Calculated properties

We ran DFT (LDA) on NaAlHfPbO6 (space group R3) and found that its cell volume (hexagonal axes) is 342.4 Å³, its number of atoms in the cell is 30 and its volume per atom is 11.41 Å³.
When Ca2PbSe3 (space group P-3m1) is calculated with PET-OMAD-S (machine-learned potential), the cell volume is 158.8 Å³ and the number of atoms in the cell is 6.
When ScZnPO (space group R-3m, rhombohedral) is calculated with DFT-HSE06, the cell volume (hexagonal axes) is 354.0 Å³ and the number of formula units Z is 6.
We ran CHGNet 0.3.0 (machine-learned potential) on MgMn2NbO6 (space group P1, triclinic) and found that its cell volume is 114.9 Å³ and its number of atoms in the cell is 10.
When Ca3Fe2PbO9 (space group P-3m1) is calculated with r2SCAN+rVV10, the cell volume (Z = 1) is 185.5 Å³.
When Ta2TiN3 (space group P63/mmc) is calculated with DFT-r2SCAN, the cell volume (12 atoms) is 125.3 Å³.
We ran DFT-PBEsol on CaCl2 (space group Fm-3m, cubic) and found that its cell volume (12 atoms) is 290.7 Å³ and its volume per atom is 24.22 Å³.
We ran DFT-r2SCAN on Ca2Mg2Hf3ZrO12 (space group P41, tetragonal) and found that its cell volume is 964.8 Å³ and its number of formula units Z is 4.
When α-Zr is calculated with DFT-PBE, the cell volume (2 atoms) is 46.80 Å³ and the volume per atom is 23.40 Å³.
We ran rSCAN on Au2HfSSe2 (space group C2/m, monoclinic) and found that its cell volume (Z = 4) is 565.3 Å³ and its volume per atom is 23.55 Å³.
We ran r2SCAN+U on Cs3Co4O8 (space group P-4, tetragonal) and found that its cell volume is 283.5 Å³ and its number of atoms in the cell is 15.
We ran DFT-PBE on Pd2Te2SeS (space group Pm, monoclinic) and found that its cell volume (6 atoms) is 131.3 Å³.
We ran MACE-MPA-0+D3(BJ) (machine-learned potential) on CdSn3O4 (space group P4mm, tetragonal) and found that its cell volume is 141.9 Å³ and its number of formula units Z is 1.
We ran DFT-r2SCAN on CaPbTi2O6 (space group Amm2, orthorhombic) and found that its cell volume (20 atoms) is 254.8 Å³.
We ran EAM (force field) on PtAg (space group Fddd, orthorhombic) and found that its cell volume is 243.5 Å³ and its number of atoms in the cell is 16.
We ran DFT-r2SCAN on Mn3Cu3As2N (space group P-62m, hexagonal) and found that its cell volume (Z = 1) is 125.4 Å³.
We ran DFT-PBEsol on InGaPAs (space group R3m, rhombohedral) and found that its cell volume (hexagonal axes) is 290.3 Å³ and its number of formula units Z is 3.
When Ta2RhAl3 (space group P63/mmc, hexagonal) is calculated with DFT-r2SCAN, the cell volume is 182.5 Å³ and the number of formula units Z is 2.
When IrCuC4 (space group Cmmm, orthorhombic) is calculated with DFT-r2SCAN, the cell volume is 130.0 Å³ and the number of atoms in the cell is 12.
When LiMg2VNi2 (space group I41/amd, tetragonal) is calculated with DFT-r2SCAN, the cell volume (Z = 8) is 723.4 Å³ and the volume per atom is 15.07 Å³.
We ran DFT-PBEsol on Li3NbTe4 (space group P-43m) and found that its cell volume (8 atoms) is 277.8 Å³.
We ran DFT-PBE on Sc3InN4 (space group Cmmm, orthorhombic) and found that its cell volume is 190.7 Å³, its number of formula units Z is 2 and its volume per atom is 11.92 Å³.
We ran DFT-PBEsol on Cs2RhF6 (space group P-3m1) and found that its cell volume is 164.8 Å³ and its number of formula units Z is 1.
When Ca4P (space group Pm-3m, cubic) is calculated with r2SCAN+rVV10, the cell volume (Z = 1) is 181.1 Å³ and the volume per atom is 36.23 Å³.